compound & space group & theory & Fermi-level density of states [per eV per atom] \\
\hline
Hf4C2SbS & P-6m2 & r²SCAN & 0.32 \\
Pt4Sc3 & R-3, rhombohedral & r²SCAN & 0.40 \\
NbSn2 & P6222 & r²SCAN & 0.68 \\
Co3Ir & Cmmm & r²SCAN & 0.83 \\
In2CaN2 & R-3m, rhombohedral & r²SCAN & 0.004 \\
In7Pt2Sc & I4/mmm, tetragonal & r²SCAN & 0.29 \\
GaRh2Sr & R-3m, rhombohedral & r²SCAN & 0.50 \\
Fe2Co13 & P-1 & r²SCAN & 0.66 \\
Pd4YCa & F-43m, cubic & r²SCAN & 0.60 \\
In6Ni6Sr & Immm, orthorhombic & r²SCAN & 0.58 \\
Pd4Cu3Sb2 & C2/m & r²SCAN & 0.39 \\
La2Pt3In5 & Cmc21 & r²SCAN & 0.56 \\